Simulation summary

the a-Zr0.8Ca0.2O1.8/GaN interface was studied in dielectric-dependent PBE0 (remark: a learned potential made the glass), where its calculated E_g of the dielectric equals 5.817 eV.

Within DFT (r2SCAN), Ti5Ta2FeCo2 (space group P4/mbm) is found to have a net spin moment of 0.03 μB per atom.

Within DFT (r2SCAN), Y6In2Ga (space group P-62m) is found to have a V_zz at the In nucleus of 15.9 ×10²¹ V/m², an In-site field-gradient asymmetry parameter of 0.00, an absolute value of eQV_zz/h at the indium nucleus of 297 MHz, a highest nuclear quadrupole resonance frequency of indium of 49.5 MHz, a V_zz at the Ga nucleus of -5.63 ×10²¹ V/m² and a Ga-site field-gradient asymmetry parameter of 0.00.

Within DFT (r2SCAN), IrZn6 (space group Cmmm) is found to have a Fermi-level density of states g(E_F) in the presence of SOC of 0.29 per eV per atom and an E_coh (SOC) of 2.36 eV per atom.